DFT results

PtCuIn3Sn [Pmm2, no. 25] / PBEsol / unit cell volume 126.8 Å³ / number of formula units Z 1 / volume per atom 21.14 Å³
PbSi4C4Sn [Imm2, no. 44] / PBE / volume of the unit cell (Z = 2) 284.8 Å³
ScRu3Be2Al6 [P6/mmm, no. 191] / r2SCAN / cell volume (12 atoms) 167.2 Å³
rhombohedral double perovskite Ba2BiTaO6 / PBEsol / volume of the conventional unit cell (hexagonal axes) 470.1 Å³ / number of atoms in the cell 30
CuLi2InF6 [R3, no. 146] / SevenNet-0 (machine-learned potential) / cell volume V (hexagonal axes, Z = 3) 355.7 Å³
C13H8Br3CuN2O [Pc] / r2SCAN+rVV10 / cell volume 671.4 Å³ / number of atoms in the cell 56 / volume per atom 11.99 Å³
Mn3Ge2Sb8 [R-3, no. 148] / r2SCAN / conventional cell volume (hexagonal axes, Z = 3) 1015 Å³
Cu2InAlTe4 [I-4, no. 82] / r2SCAN / volume of the conventional unit cell 461.3 Å³ / number of formula units Z 2
Ag6Ge2O7 [P21] / PET-OMAD-S (machine-learned potential) / unit cell volume (Z = 4) 854.5 Å³
Sn2Ge3Te5 [R3m] / r2SCAN+rVV10 / conventional cell volume (hexagonal axes) 872.1 Å³ / number of formula units Z 3 / volume per atom 29.07 Å³
In3AlSb2As2 [C2, no. 5] / PBEsol / cell volume 475.8 Å³ / number of formula units Z 2
Mg2PdAg [Fm-3m] / r2SCAN / volume of the unit cell 268.8 Å³ / number of atoms in the cell 16
NiAgAl2 [R-3m, no. 166] / PBEsol / cell volume V (hexagonal axes) 169.9 Å³ / number of formula units Z 3
Ca2CuAl7 [P4mm] / r2SCAN / unit-cell volume (10 atoms) 197.9 Å³
LiZn2ScS4 [P-3m1, no. 164] / r2SCAN / conventional cell volume 151.8 Å³ / number of formula units Z 1 / volume per atom 18.98 Å³
NbRuS4 [P1, no. 1] / r2SCAN+rVV10 / cell volume V 1333 Å³ / number of atoms in the cell 78